First-principles data

## gallium germanium telluride [R-3m, rhombohedral], (0001) facet
r2SCAN+D4 results
surface energy: 0.11 J/m²